First-principles data

With PET-OMat-S+D3(BJ) (machine-learned potential), we obtain for Al$_{8}$As$_{7}$Sb (P$\bar{4}$m2, No. 115) a shear modulus (Hill average) of 37.88 GPa, a Young's modulus (Hill average) of 96.39 GPa, an elastic constant C11 of 129.1 GPa, an elastic constant C12 of 29.03 GPa, an elastic constant C13 of 53.86 GPa and an elastic constant C33 of 103.4 GPa.

Calculations on L12 AgCu3 (Pm-3m) with EAM (force field) yield a shear modulus (Hill average) of 48.95 GPa, a Young's modulus (Hill average) of 132.1 GPa, an elastic constant C11 of 180.0 GPa, an elastic constant C12 of 128.5 GPa, an elastic constant C44 of 75.16 GPa and a Poisson's ratio (Hill average) of 0.349.